{"compound": "LaNiZn2", "space_group": "Cmcm", "method": "PBE", "magnetic moment [μB per formula unit]": 0.00}
{"compound": "BaCu2Ni2F12", "space_group": "Pn-3", "method": "r2SCAN+U", "magnetic moment [μB per formula unit]": 0.00}
{"compound": "U4TiO4Se4", "space_group": "C2/m", "method": "r²SCAN", "magnetic moment [μB per formula unit]": 12.00}
{"compound": "K2AgMnCl6", "space_group": "P21/c", "method": "PBE", "magnetic moment [μB per formula unit]": 4.0}
{"compound": "P4O7S", "space_group": "Pmn21", "method": "r2SCAN+rVV10", "magnetic moment [μB per formula unit]": 0.00}
{"compound": "half-Heusler TaIrGe", "method": "PBE", "magnetic moment [μB per formula unit]": 0.00}
{"compound": "VFe", "space_group": "Pm-3m", "method": "PBEsol+SOC", "magnetic moment [μB per formula unit]": 0.74}
{"compound": "ZnFe2O4", "space_group": "I41/amd", "method": "MS-B86bl", "magnetic moment [μB per formula unit]": 0.00}
{"compound": "Ca16Cr15O42(SO6)", "space_group": "P-1", "method": "r2SCAN+U", "remark": "the magnetic order is undecided", "magnetic moment [μB per formula unit]": 8.0}
{"compound": "LiNi2MnO4", "space_group": "C2/c", "method": "r2SCAN+U", "magnetic moment [μB per formula unit]": 0.00}
{"compound": "NiV2S4", "space_group": "C2/m", "method": "r²SCAN", "magnetic moment [μB per formula unit]": 2.00}
{"compound": "Sc2SeS2", "space_group": "P-3m1", "method": "HSE06+D3", "magnetic moment [μB per formula unit]": 0.00}
{"compound": "C14 PrOs2", "method": "r²SCAN", "remark": "4f moments left out", "magnetic moment [μB per formula unit]": 0.00}
{"compound": "PtNi2", "space_group": "Cmcm", "method": "r²SCAN", "magnetic moment [μB per formula unit]": 1.96}
{"compound": "Sc6HfNb5O24", "space_group": "P-1", "method": "r²SCAN", "magnetic moment [μB per formula unit]": 0.00}
{"compound": "FeAs2F12", "space_group": "I-42d", "method": "r²SCAN", "remark": "another spin order may be lower", "magnetic moment [μB per formula unit]": 4.00}
{"compound": "BaInO3", "space_group": "Pm-3m", "method": "r²SCAN", "magnetic moment [μB per formula unit]": 1.0}
{"compound": "PBr5", "space_group": "Pmmn", "method": "r2SCAN+rVV10", "magnetic moment [μB per formula unit]": 0.00}
{"compound": "NaBaNiH3", "space_group": "P63/mmc", "method": "r²SCAN", "magnetic moment [μB per formula unit]": 0.00}
{"compound": "RbAuAl2Te4", "space_group": "P2/m", "method": "r²SCAN", "magnetic moment [μB per formula unit]": 0.00}
{"compound": "Hf3V2N5", "space_group": "Immm", "method": "PBE", "remark": "doubtful; another spin order may be lower", "magnetic moment [μB per formula unit]": 1.05}
{"compound": "MgVFe4", "space_group": "F-43m", "method": "LDA", "remark": "doubtful", "magnetic moment [μB per formula unit]": 5.67}
{"compound": "YSc4N5", "space_group": "P4/nmm", "method": "r²SCAN", "magnetic moment [μB per formula unit]": 0.00}
{"compound": "Sc3NiAl5", "space_group": "P-62m", "method": "r²SCAN", "magnetic moment [μB per formula unit]": 0.00}
{"compound": "Pb2CdF6", "space_group": "I4/mmm", "method": "optB86b-vdW", "magnetic moment [μB per formula unit]": 0.00}
{"compound": "CdHgV2O7", "space_group": "Ima2", "method": "PBE+U", "magnetic moment [μB per formula unit]": 0.00}
{"compound": "YbAgS2", "space_group": "I41/amd", "method": "r2SCAN+rVV10", "remark": "the magnetic order is undecided", "magnetic moment [μB per formula unit]": 0.00}
{"compound": "Sr3Te4", "space_group": "C2/m", "method": "r2SCAN+rVV10", "magnetic moment [μB per formula unit]": 0.00}
{"compound": "Mg2ZrO4", "space_group": "P2/c", "method": "r²SCAN", "magnetic moment [μB per formula unit]": 0.00}
{"compound": "K2PtI4", "space_group": "P4/mmm", "method": "r2SCAN+rVV10", "magnetic moment [μB per formula unit]": 0.00}
{"compound": "MgAl2SiAs4", "space_group": "Pmn21", "method": "r²SCAN", "magnetic moment [μB per formula unit]": 0.00}
{"compound": "NbMnIn", "space_group": "P63/mmc", "method": "r²SCAN", "remark": "another spin order may be lower", "magnetic moment [μB per formula unit]": 2.65}